We ran r²SCAN+rVV10 on Sb4Se3 [R-3m] and found that its E_above_hull is 22 meV per atom, its cohesive energy is 2.94 eV atom⁻¹, its density of states at the Fermi energy is 0.07 per eV per atom, its Sommerfeld constant without mass enhancement is 1.12 mJ/(mol K²), its mass per unit volume is 6.04 g/cm³ and its heat of formation with spin-orbit effects included is -0.178 eV atom⁻¹. We ran DFT-r2SCAN on Sr2Cu3Sn5 [Ibam] and found that its E_above_hull is 29 meV per atom, its cohesive energy is 3.50 eV atom⁻¹, its density of states at the Fermi energy is 0.36 per eV per atom, its Sommerfeld constant without mass enhancement is 8.5 mJ/(mol K²), its mass per unit volume is 6.72 g/cm³ and its heat of formation with spin-orbit effects included is -0.346 eV atom⁻¹. When Rh2NbIn [Fm-3m] is calculated with DFT-r2SCAN, the E_above_hull is 80 meV per atom, the cohesive energy is 5.37 eV atom⁻¹, the density of states at the Fermi energy is 0.92 per eV per atom, the Sommerfeld constant without mass enhancement is 8.64 mJ/(mol K²) and the mass per unit volume is 10.56 g/cm³. We ran DFT-r2SCAN on Ti4CuZn5 [P4/mmm] and found that its E_above_hull is 22 meV per atom, its cohesive energy is 3.23 eV atom⁻¹, its density of states at the Fermi energy is 0.43 per eV per atom, its Sommerfeld constant without mass enhancement is 10.2 mJ/(mol K²) and its mass per unit volume is 6.54 g/cm³. When YZnGa5 [P4/mmm] is calculated with DFT-r2SCAN, the E_above_hull is 106 meV per atom, the cohesive energy is 3.08 eV atom⁻¹, the density of states at the Fermi energy is 0.30 per eV per atom, the Sommerfeld constant without mass enhancement is 4.90 mJ/(mol K²) and the mass per unit volume is 6.32 g/cm³. We ran DFT-r2SCAN on Mg14ZnIn [P4/mmm] and found that its E_above_hull is 29 meV per atom, its cohesive energy is 1.75 eV atom⁻¹, its density of states at the Fermi energy is 0.39 per eV per atom, its Sommerfeld constant without mass enhancement is 14.9 mJ/(mol K²) and its mass per unit volume is 2.47 g/cm³. When Y2Sc2BiP [I4mm] is calculated with DFT-r2SCAN, the E_above_hull is 79 meV per atom, the cohesive energy is 4.60 eV atom⁻¹, the density of states at the Fermi energy is 0.58 per eV per atom, the Sommerfeld constant without mass enhancement is 8.22 mJ/(mol K²), the mass per unit volume is 5.85 g/cm³ and the heat of formation with spin-orbit effects included is -0.927 eV atom⁻¹. We ran DFT-r2SCAN on ordered ZrCuGe0.5Si0.5P [P-4m2] and found that its E_above_hull is 35 meV per atom, its cohesive energy is 5.08 eV atom⁻¹, its density of states at the Fermi energy is 0.13 per eV per atom, its Sommerfeld constant without mass enhancement is 1.20 mJ/(mol K²) and its mass per unit volume is 6.34 g/cm³. When Na2Cu2MgSe4 [C2/m] is calculated with DFT-r2SCAN, the E_above_hull is 54 meV per atom, the cohesive energy is 3.23 eV atom⁻¹, the density of states at the Fermi energy is 0.48 per eV per atom, the Sommerfeld constant without mass enhancement is 10.26 mJ/(mol K²) and the mass per unit volume is 4.59 g/cm³. When SrMgAg4 [F-43m] is calculated with DFT-r2SCAN, the E_above_hull is 56 meV per atom, the cohesive energy is 2.67 eV atom⁻¹, the density of states at the Fermi energy is 0.57 per eV per atom, the Sommerfeld constant without mass enhancement is 8.04 mJ/(mol K²) and the mass per unit volume is 6.97 g/cm³. We ran DFT-r2SCAN on GdRu2B2 [Fddd] and found that its E_above_hull is 0.0 meV per atom, its cohesive energy is 6.39 eV atom⁻¹, its density of states at the Fermi energy is 0.31 per eV per atom, its Sommerfeld constant without mass enhancement is 3.65 mJ/(mol K²) and its mass per unit volume is 8.78 g/cm³. When Sr3In8Al3 [Immm] is calculated with DFT-r2SCAN, the E_above_hull is 82 meV per atom, the cohesive energy is 2.86 eV atom⁻¹, the density of states at the Fermi energy is 0.38 per eV per atom, the Sommerfeld constant without mass enhancement is 12.5 mJ/(mol K²) and the mass per unit volume is 5.70 g/cm³. When La3Ir3Si [C2/m] is calculated with DFT-r2SCAN, the E_above_hull is 65 meV per atom, the cohesive energy is 6.27 eV atom⁻¹, the density of states at the Fermi energy is 0.50 per eV per atom, the Sommerfeld constant without mass enhancement is 8.26 mJ/(mol K²), the mass per unit volume is 10.51 g/cm³ and the heat of formation with spin-orbit effects included is -0.843 eV atom⁻¹. We ran DFT-r2SCAN on Rh2PtGa [P4/mmm] and found that its E_above_hull is 49 meV per atom, its cohesive energy is 5.21 eV atom⁻¹, its density of states at the Fermi energy is 0.69 per eV per atom, its Sommerfeld constant without mass enhancement is 6.52 mJ/(mol K²), its mass per unit volume is 13.78 g/cm³ and its heat of formation with spin-orbit effects included is -0.356 eV atom⁻¹. We ran DFT-r2SCAN on YMn9Si4 [I4/mcm] and found that its E_above_hull is 61 meV per atom, its cohesive energy is 4.04 eV atom⁻¹, its density of states at the Fermi energy is 0.57 per eV per atom, its Sommerfeld constant without mass enhancement is 18.9 mJ/(mol K²) and its mass per unit volume is 5.90 g/cm³. When Sc4Rh3Al [P4/mmm] is calculated with DFT-r2SCAN, the E_above_hull is 58 meV per atom, the cohesive energy is 5.38 eV atom⁻¹, the density of states at the Fermi energy is 0.48 per eV per atom, the Sommerfeld constant without mass enhancement is 9.12 mJ/(mol K²) and the mass per unit volume is 6.20 g/cm³.